compound & method & remark & result \\
\hline
Te$_{0.56}$As$_{0.2}$Ga$_{0.15}$Ge$_{0.09}$ glass & r2SCAN+rVV10 & a learned potential made the glass & phonon heat capacity C$_{v}$(100 K) in the harmonic approximation 0.183 J g⁻¹ K⁻¹; phonon heat capacity C$_{v}$(150 K) in the harmonic approximation 0.211 J g⁻¹ K⁻¹; phonon heat capacity C$_{v}$(200 K) in the harmonic approximation 0.223 J g⁻¹ K⁻¹; phonon heat capacity C$_{v}$(250 K) in the harmonic approximation 0.229 J g⁻¹ K⁻¹; phonon heat capacity C$_{v}$(300 K) in the harmonic approximation 0.233 J g⁻¹ K⁻¹; phonon heat capacity C$_{v}$(400 K) in the harmonic approximation 0.236 J g⁻¹ K⁻¹ \\
La$_{0.48}$Hf$_{0.44}$Zr$_{0.08}$O$_{1.76}$ glass & r2SCAN+rVV10 & a learned potential made the glass & phonon heat capacity C$_{v}$(500 K) in the harmonic approximation 0.349 J g⁻¹ K⁻¹; phonon heat capacity C$_{v}$(600 K) in the harmonic approximation 0.359 J g⁻¹ K⁻¹ \\